- ScTi<sub>2</sub>N<sub>2</sub> in Immm, #71: DFT (r2SCAN) first-step mass gain due to Cu uptake 87.9 %